MnSbTe in P3m1 by r²SCAN+rVV10 => computed band-gap energy (incl. SOC) 0.00 eV
UCoAl in P-62m by DFT (r2SCAN) => computed band-gap energy (incl. SOC) 0.00 eV; vs experiment: band gap = 0 eV (ZrNiAl type, a metal, no gap)
Zr2SiAsTe2 in P-4m2 by r²SCAN+rVV10 => computed band-gap energy (incl. SOC) 0.00 eV
AgIn0.1Al0.9O2 in R-3m, random alloy by hybrid DFT (HSE06) => computed band-gap energy (incl. SOC) 2.66 eV, lowest direct bandgap E_g^dir at the computed k-points 4.18 eV, computed bowing constant of the band gap 0.23 eV
Pd7AuAs2 in I4/mmm by DFT (r2SCAN) => computed band-gap energy (incl. SOC) 0.00 eV
YPt2CuGa in I-4m2 by DFT (r2SCAN) => computed band-gap energy (incl. SOC) 0.00 eV
ordered YSb0.2As0.8 in I4/m by hybrid DFT (HSE06) => computed band-gap energy (incl. SOC) 0.00 eV
CaSn2Sb2 in R-3m by hybrid DFT (HSE06) => computed band-gap energy (incl. SOC) 0.00 eV
Pd5SnP in P4/mmm by DFT (r2SCAN) => computed band-gap energy (incl. SOC) 0.00 eV
Cs4NdAc3S8 in R-3m by hybrid DFT (HSE06) (remark: 4f levels left out) => computed band-gap energy (incl. SOC) 3.30 eV
MnCu5Au4 in C2/m by DFT (r2SCAN) => computed band-gap energy (incl. SOC) 0.00 eV
SrCa4Ir in Immm by DFT (r2SCAN) => computed band-gap energy (incl. SOC) 0.00 eV